{"formula": "Sc2CuAs", "sg": "P21/m", "xc": "r²SCAN", "unscreened plasma energy of free electrons [eV]": 2.95, "least unscreened plasma energy over polarisations [eV]": 2.38, "lowest plasmon [eV]": 15.55, "sunlight absorbed by an opaque piece [%]": 54, "daylight through a 10 nm film [%]": 41, "width of hyperbolic range [eV]": 0.00}
{"formula": "Ta7Nb5", "sg": "Cmmm", "xc": "r²SCAN", "unscreened plasma energy of free electrons [eV]": 7.57, "least unscreened plasma energy over polarisations [eV]": 6.74, "lowest plasmon [eV]": 13.76, "plasmonic quality −ε1/ε2 at 633 nm": 0.31, "sunlight absorbed by an opaque piece [%]": 31, "daylight through a 10 nm film [%]": 35}
{"formula": "FeCoAlSi", "sg": "F-43m", "xc": "r²SCAN", "unscreened plasma energy of free electrons [eV]": 3.35, "lowest plasmon [eV]": 23.13, "sunlight absorbed by an opaque piece [%]": 51, "daylight through a 10 nm film [%]": 26, "mean interband ε2 from 800 to 2500 nm": 23}
{"formula": "Y4Ru2Zn", "sg": "R-3m", "xc": "r²SCAN", "unscreened plasma energy of free electrons [eV]": 3.87, "least unscreened plasma energy over polarisations [eV]": 3.47, "lowest plasmon [eV]": 11.21, "plasmonic quality −ε1/ε2 at 633 nm": 0.02, "sunlight absorbed by an opaque piece [%]": 44, "daylight through a 10 nm film [%]": 26}
{"formula": "Pt3In", "sg": "P63/mmc", "xc": "r²SCAN", "unscreened plasma energy of free electrons [eV]": 3.95, "least unscreened plasma energy over polarisations [eV]": 3.35, "lowest plasmon [eV]": 21.94, "plasmonic quality −ε1/ε2 at 633 nm": 0.03, "sunlight absorbed by an opaque piece [%]": 35, "daylight through a 10 nm film [%]": 17}
{"formula": "Cu5Zn", "sg": "Cmmm", "xc": "r²SCAN", "unscreened plasma energy of free electrons [eV]": 8.99, "least unscreened plasma energy over polarisations [eV]": 8.80, "lowest plasmon [eV]": 10.42, "plasmonic quality −ε1/ε2 at 633 nm": 3.3, "sunlight absorbed by an opaque piece [%]": 17, "daylight through a 10 nm film [%]": 47}
{"formula": "LaNiPdSn2", "sg": "P4/nmm", "xc": "r²SCAN", "unscreened plasma energy of free electrons [eV]": 4.47, "least unscreened plasma energy over polarisations [eV]": 3.88, "lowest plasmon [eV]": 13.07, "plasmonic quality −ε1/ε2 at 633 nm": 0.20, "sunlight absorbed by an opaque piece [%]": 44, "daylight through a 10 nm film [%]": 37}
{"formula": "Ca2Zn3Ga", "sg": "Fmmm", "xc": "r²SCAN", "unscreened plasma energy of free electrons [eV]": 4.63, "least unscreened plasma energy over polarisations [eV]": 4.48, "lowest plasmon [eV]": 12.26, "plasmonic quality −ε1/ε2 at 633 nm": 1.5, "sunlight absorbed by an opaque piece [%]": 29, "daylight through a 10 nm film [%]": 43}
{"formula": "Rh3Pt4", "sg": "Immm", "xc": "r²SCAN", "unscreened plasma energy of free electrons [eV]": 7.41, "least unscreened plasma energy over polarisations [eV]": 7.19, "plasmonic quality −ε1/ε2 at 633 nm": 1.1, "sunlight absorbed by an opaque piece [%]": 19, "daylight through a 10 nm film [%]": 14, "width of hyperbolic range [eV]": 0.00}
{"formula": "Sr2IrSn2", "sg": "C2/m", "xc": "r²SCAN", "unscreened plasma energy of free electrons [eV]": 2.82, "least unscreened plasma energy over polarisations [eV]": 1.74, "lowest plasmon [eV]": 11.80, "sunlight absorbed by an opaque piece [%]": 52, "daylight through a 10 nm film [%]": 35, "width of hyperbolic range [eV]": 0.00}
{"formula": "Mg2Pd4InSb", "sg": "R-3m", "xc": "r²SCAN", "unscreened plasma energy of free electrons [eV]": 6.37, "least unscreened plasma energy over polarisations [eV]": 5.98, "lowest plasmon [eV]": 14.12, "plasmonic quality −ε1/ε2 at 633 nm": 1.1, "sunlight absorbed by an opaque piece [%]": 34, "daylight through a 10 nm film [%]": 58}
{"formula": "Mg3Pd2Sn", "sg": "Cmmm", "xc": "r²SCAN", "unscreened plasma energy of free electrons [eV]": 5.15, "least unscreened plasma energy over polarisations [eV]": 3.69, "lowest plasmon [eV]": 12.79, "plasmonic quality −ε1/ε2 at 633 nm": 0.17, "sunlight absorbed by an opaque piece [%]": 36, "daylight through a 10 nm film [%]": 21}